DFT results

Crystal	Functional	Vibrational entropy (50 K) [J/(mol K)]	Vibrational entropy (100 K) [J/(mol K)]	Vibrational entropy (200 K) [J/(mol K)]	Vibrational entropy (298 K) [J/(mol K)]	Vibrational entropy (600 K) [J/(mol K)]	Vibrational entropy (1000 K) [J/(mol K)]
ottemannite Sn2S3	r2SCAN+rVV10	23.0	59.0	121.5	165.5	249.0	312.0